Zn$_{2}$SiF$_{8}$ (space group C2/m)
functional: r2SCAN
electron mass 18° off the [10−1] direction: 0.51 m_0
electron effective mass along b: 0.54 m_0
electron mass 20° off the [101] direction: 0.55 m_0

La$_{2}$H$_{4}$Se (space group R-3m)
functional: r2SCAN
in-plane (ab) electron effective mass: 2.0 m_0
electron effective mass along c: 0.58 m_0

SrSb$_{2}$S$_{4}$ (space group P2$_{1}$/c)
functional: r²SCAN+rVV10
electron effective mass along b: 1.5 m_0
electron effective mass at 2° from the c axis: 2.6 m_0
m$_{n}$* at 2° to the bc-plane normal: 3.4 m_0

RaPu(PO$_{4}$)$_{2}$ (space group C2/c)
functional: r2SCAN
electron effective mass along c: 11 m_0

P$_{4}$O$_{9}$ (space group R-3c)
functional: r²SCAN+rVV10
in-plane (ab) electron effective mass: 4.3 m_0
electron effective mass along c: 4.2 m_0

CsCdUBr6 (space group P312)
functional: r²SCAN+U
in-plane (ab) electron effective mass: 0.71 m_0
electron effective mass along c: 1.1 m_0

Rb3As (space group P63/mmc)
functional: r²SCAN+rVV10
in-plane (ab) electron effective mass: 0.18 m_0
electron effective mass along c: 0.11 m_0

SrHgAs$_{2}$O$_{7}$ (space group P-1)
functional: r2SCAN
conduction-band effective mass at 3° from the a axis: 0.32 m_0
electron effective mass at 8° from the normal to the ac plane: 0.43 m_0
electron effective mass at 7° from the c axis: 0.52 m_0

barium silver tin fluoride BaAg$_{2}$SnF$_{8}$ (space group P2/m)
functional: r2SCAN
m$_{e}$* at 6° from the ab-plane normal: 0.53 m_0
electron effective mass along b: 0.55 m_0
conduction-band effective mass at 6° from the a axis: 0.61 m_0

MgGa2O4 (space group R3m)
functional: r2SCAN
in-plane (ab) electron effective mass: 0.29 m_0
electron effective mass along c: 0.28 m_0

SrHfVO5 (space group #15)
functional: r²SCAN+U
electron effective mass along b: 2.0 m_0
conduction-band effective mass at 2° from the a axis: 2.0 m_0
m$_{e}$* at 2° from the ab-plane normal: 2.7 m_0

yttrium gallium neptunium oxide YGaNpO$_{6}$ (space group P-31c)
functional: r2SCAN
in-plane (ab) electron effective mass: 9.7 m_0
electron effective mass along c: 42 m_0

CuSn(SO$_{4}$)$_{2}$ (space group P-1)
functional: r2SCAN
electron mass 10° off the [110] direction: 10 m_0
m$_{e}$* at 17° from the ab-plane normal: 24 m_0